DFT results

At the r²SCAN+rVV10 level, InNb6Se5Te3 (#174) shows a total spin moment of 0.00 μB/formula unit. At the r²SCAN+rVV10 level, OsOF4 (P212121) shows a total spin moment of 0.00 μB/formula unit. At the PBE0 level, hexagonal NdO4P (remark: other calculations of this phase find no net moment) shows a total spin moment of 3.0 μB/formula unit. According to DFT-r2SCAN, O4Si3 (#129) has a total spin moment of 0.00 μB/formula unit. At the DFT (LDA) level, FeNiSTeTl (#20) (remark: not the ground state) shows a total spin moment of 2.02 μB/formula unit. According to DFT-r2SCAN, intermetallic PdRuOs4 (#67) (remark: doubtful; another spin order may be lower) has a total spin moment of 3.40 μB/formula unit. According to DFT-r2SCAN, the scandium titanium germanide ScTiGe4 (#38) has a total spin moment of 0.00 μB/formula unit. According to r²SCAN+SOC, intermetallic FeCo2Zn (#225) has a total spin moment of 5.50 μB/formula unit.